DFT results

BEEF-vdW run on Fe2AuPdNi4 (space group P4/mmm) (remark: another spin order may be lower) finished: total magnetic moment = 8.87 μB/formula unit
DFT (r2SCAN) run on Pd11Tl5 (space group P4/mmm) finished: total magnetic moment = 0.00 μB/formula unit
r2SCAN+rVV10 run on CsGaSb2 (space group Pna21) finished: total magnetic moment = 0.00 μB/formula unit
DFT (r2SCAN) run on tetragonal intermetallic FeCoAg2 (space group No. 99) (remark: the magnetic order is undecided) finished: total magnetic moment = 0.00 μB/formula unit
DFT (r2SCAN) run on tetragonal intermetallic TiMo2In (space group No. 129) finished: total magnetic moment = 0.00 μB/formula unit
r2SCAN+rVV10 run on tetragonal RaHgTe2 (radium mercury telluride) (space group No. 140) finished: total magnetic moment = 0.00 μB/formula unit
r2SCAN+U+rVV10 run on Cu7MgO8 (space group P-1) (remark: the magnetic order is undecided) finished: total magnetic moment = 1.00 μB/formula unit
WC run on tetragonal intermetallic Fe3Ni (space group No. 123) finished: total magnetic moment = 8.48 μB/formula unit
DFT (PBE) run on cubic LiBaGaF6 (lithium barium gallium fluoride) (space group No. 216) finished: total magnetic moment = 0.00 μB/formula unit
PBEsol+U run on monoclinic Ba6Ni2S7O (space group No. 5) (remark: another spin order may be lower) finished: total magnetic moment = 4.0 μB/formula unit
DFT (r2SCAN) run on monoclinic MgCrFeO4 (magnesium chromium iron oxide) (space group No. 15) finished: total magnetic moment = 0.00 μB/formula unit
DFT (r2SCAN) run on orthorhombic PuAlB4 (plutonium aluminum boride) (space group No. 55) finished: total magnetic moment = 0.00 μB/formula unit